DFT results

C15H12N2O (P2_1, No. 4)
functional: r2SCAN+rVV10
V/N: 9.3 Å3/atom

BaSrMg2Si2 (P4mm, No. 99), uniaxially strained by -3.6% along [100]
functional: BEEF-vdW
V/N: 26.7 Å3/atom